Simulation summary

HfNbN₂ (P4/mmm)
functional: PBE
unit-cell volume (4 atoms): 45.38 Å³
volume per atom: 11.35 Å³

Si2GeO6 (C2)
functional: PBEsol
unit-cell volume (Z = 2): 235.5 Å³

Ti₃W₂ (P4₂/mnm)
functional: r²SCAN+rVV10
unit-cell volume (30 atoms): 483.9 Å³

Te₂Se (P1)
functional: PBE
unit-cell volume: 96.49 Å³
number of atoms in the cell: 3

GdZr7O15F (P1)
functional: r²SCAN
unit-cell volume (24 atoms): 289.4 Å³
volume per atom: 12.06 Å³

Co₄PtAl₅ (P4/mmm)
functional: r²SCAN
unit-cell volume: 119.0 Å³
number of formula units Z: 1

Sr₆Ni₄Ga₂O₁₇ (P-1)
functional: r²SCAN+U
unit-cell volume: 703.0 Å³
number of atoms in the cell: 58
volume per atom: 12.12 Å³

enargite (Cu₃AsS₄)
functional: r²SCANh
unit-cell volume (Z = 2): 289.3 Å³

Cd₂MgZn₃O₆ (P1)
functional: r²SCAN+D3(BJ)
unit-cell volume (12 atoms): 155.6 Å³

Tl₂MnF₆ (Fm-3m)
functional: r²SCAN+U
unit-cell volume (Z = 4): 611.6 Å³
volume per atom: 16.99 Å³

InGa₃SbAs₃ (Amm2)
functional: PBEsol
unit-cell volume: 407.2 Å³
number of formula units Z: 2

RhRuS₄ (P2₁/c)
functional: r²SCAN
unit-cell volume (12 atoms): 183.0 Å³